DFT results

We ran rev-vdW-DF2 on Li5PSe4Cl2 [#8] and found that its unit cell volume (Z = 2) is 530.2 Å³. We ran GGA-PBEsol on 2H-aluminium phosphide and found that its unit cell volume (Z = 2) is 81.73 Å³ and its volume per atom is 20.43 Å³. We ran r2SCAN meta-GGA on ordered Si0.5Ge0.5 [#15] and found that its conventional cell volume is 313.8 Å³ and its number of atoms in the cell is 16. We ran r²SCAN+rVV10 on Na2PdH6 [#225] and found that its cell volume (36 atoms) is 375.1 Å³. We ran GGA-PBEsol on Cd2Zn2SeS3 [#5] and found that its volume of the conventional unit cell is 360.6 Å³, its number of formula units Z is 2 and its volume per atom is 22.54 Å³. When SmB2C2 [#127] is calculated with PET-OMat-S (machine-learned potential), the volume of the conventional unit cell is 107.9 Å³ and the number of formula units Z is 2. When SrMgZn2Ga2 [#12] is calculated with GGA-PBEsol, the volume of the conventional unit cell (12 atoms) is 243.8 Å³. When MgIn2Se4 [R-3m] is calculated with r²SCAN+rVV10, the unit cell volume (hexagonal axes, 21 atoms) is 567.0 Å³. When Ca3BN3 [#123] is calculated with r2SCAN meta-GGA, the volume of the unit cell is 101.9 Å³ and the number of formula units Z is 1. When Hf2TeSe5 [#6] is calculated with r²SCAN+D3(BJ), the volume of the conventional unit cell is 198.0 Å³ and the number of formula units Z is 1. We ran r²SCAN+rVV10 on K5InS4 [Pbca] and found that its cell volume V is 2636 Å³, its number of atoms in the cell is 80 and its volume per atom is 32.95 Å³. When AuSnSb [#156] is calculated with r²SCAN+SOC, the cell volume (Z = 1) is 74.57 Å³ and the volume per atom is 24.86 Å³. We ran HSE06 hybrid DFT on ordered ZnS0.25Se0.75 [#31] and found that its volume of the unit cell is 357.0 Å³ and its number of atoms in the cell is 16. We ran MACE-MPA-0+D3(BJ) (machine-learned potential) on LaGeNO2 [Imma] and found that its conventional cell volume is 235.7 Å³ and its number of atoms in the cell is 20. When Ta5Ge3 [#193] is calculated with GGA-PBEsol, the cell volume (Z = 2) is 262.0 Å³. When Mg3Si2 [#15] is calculated with r2SCAN meta-GGA, the volume of the conventional unit cell is 381.8 Å³, the number of atoms in the cell is 20 and the volume per atom is 19.09 Å³. When B2 PdIn is calculated with r2SCAN meta-GGA, the unit cell volume is 34.88 Å³ and the number of formula units Z is 1. When Cu2ZnSiTe2S2 [C2] is calculated with r²SCAN+rVV10, the unit cell volume is 345.4 Å³ and the number of atoms in the cell is 16. We ran GGA-PBEsol on low quartz (silicon dioxide) and found that its unit cell volume is 115.4 Å³, its number of formula units Z is 3 and its volume per atom is 12.82 Å³. We ran r²SCAN+rVV10 on RbSnIO6 [#182] and found that its unit cell volume (18 atoms) is 301.7 Å³. We ran GGA-PBEsol on Au2AsPO8 [#5] and found that its conventional cell volume is 361.9 Å³ and its number of formula units Z is 2. We ran PBE+U on Ni2Te3O9 [#176] and found that its unit cell volume (Z = 2) is 449.1 Å³. When Mo2B3 [Cmcm] is calculated with r2SCAN meta-GGA, the unit cell volume is 187.0 Å³, the number of atoms in the cell is 20 and the volume per atom is 9.350 Å³. When PtZnAl [#216] is calculated with GGA-PBEsol, the volume of the conventional unit cell (12 atoms) is 203.5 Å³. We ran GGA-PBEsol on Ag2MgGeTe4 [#82] and found that its volume of the conventional unit cell (Z = 2) is 496.4 Å³. When Ba4Hf2ZrPbO12 [#139] is calculated with SevenNet-l3i5+D3(BJ) (machine-learned potential), the volume of the conventional unit cell is 601.9 Å³ and the number of formula units Z is 2. We ran rev-vdW-DF2 on Al4Te4BrClI2 [#1] and found that its unit cell volume (12 atoms) is 418.4 Å³. When CaY2Se3 [#164] is calculated with r2SCAN meta-GGA, the unit cell volume (Z = 1) is 147.3 Å³. When yttrium borate [#167] is calculated with HSE06 hybrid DFT, the unit-cell volume (hexagonal axes, Z = 6) is 355.8 Å³. When In5Se [C2/m] is calculated with r2SCAN meta-GGA, the unit cell volume is 331.7 Å³ and the number of formula units Z is 2. When VAl4C4 [#11] is calculated with r2SCAN meta-GGA, the cell volume V is 197.3 Å³ and the number of atoms in the cell is 18. We ran MACE-MPA-0 (machine-learned potential) on Mg2LaTaO6 [#146] and found that its cell volume (hexagonal axes) is 374.9 Å³ and its number of atoms in the cell is 30.